Computed values

Q: What does PBE+D3 give for rock-salt EuSe (Fm-3m)?
A: The volume of the unit cell is 217.1 Å³ and the number of formula units Z is 4.

Task: estimate the HSE result for pyrite-type MgSe2 (Pa-3).
Answer: volume of the unit cell (12 atoms) 269.8 Å³

Q: What does r²SCAN give for SrLaCuN$_{2}$ (I4mm)?
A: The volume of the unit cell is 179.1 Å³ and the number of formula units Z is 2.

Q: What does PET-OMat-S (machine-learned potential) give for MgCdHg$_{4}$Te$_{6}$ (P3m1)?
A: The volume of the unit cell (Z = 1) is 437.7 Å³.

Q: What does DFT-LDA give for GaN (P-6m2)?
A: The volume of the unit cell is 51.81 Å³ and the number of atoms in the cell is 4.

Task: estimate the PET-OMat-S+D3(BJ) (machine-learned potential) result for AlBNP (P3m1).
Answer: volume of the unit cell (4 atoms) 45.40 Å³

Q: What does GGA-PBE give for hexagonal LaCl$_{3}$ (P6$_{3}$/m)?
A: The volume of the unit cell is 218.3 Å³ and the number of formula units Z is 2.

Task: estimate the PET-OMAD-S (machine-learned potential) result for NaAuO2 (C2/m).
Answer: volume of the unit cell (8 atoms) 107.2 Å³

Q: What does DFT-LDA give for Ti$_{2}$TaBi (P4/mmm)?
A: The volume of the unit cell (Z = 1) is 71.31 Å³.

Q: What does GGA-PBE give for TiTaNbC$_{3}$ (P3m1)?
A: The volume of the unit cell is 65.43 Å³, the number of formula units Z is 1 and the volume per atom is 10.90 Å³.

Q: What does GGA-PBEsol give for ordered Cd$_{0.5}$Zn$_{0.5}$Te (P3m1)?
A: The volume of the unit cell (4 atoms) is 123.0 Å³.

Q: What does r²SCAN give for La$_{3}$ReN$_{5}$ (I4/mcm)?
A: The volume of the unit cell (36 atoms) is 561.2 Å³ and the volume per atom is 15.59 Å³.

Task: estimate the r²SCAN result for Sc$_{8}$CoZn$_{2}$ (C2/m).
Answer: volume of the unit cell 455.8 Å³ and number of atoms in the cell 22

Q: What does PET-OMAD-S (machine-learned potential) give for SrCd2Ge2 (I4/mmm)?
A: The volume of the unit cell is 232.4 Å³, the number of formula units Z is 2 and the volume per atom is 23.24 Å³.

Q: What does r²SCAN give for LiBF4 (P21)?
A: The volume of the unit cell is 375.1 Å³ and the number of formula units Z is 6.

Task: estimate the DFT-LDA result for InSbSeTe2 (R3m).
Answer: volume of the unit cell (hexagonal axes) 420.6 Å³ and number of atoms in the cell 15